| compound | symmetry | functional | lattice constant a [Å] | lattice parameter c [Å] | ρ [g/cm³] | mean nearest-neighbour (NN) spacing [Å] | shortest La–X distance (X in the first shell) [Å] | distance from La to its farthest first-shell neighbor [Å] |
|---|---|---|---|---|---|---|---|---|
| LaAgSi | I41md | r2SCAN | 4.323 | 15.31 | 6.379 | 2.775 | 3.301 | 3.368 |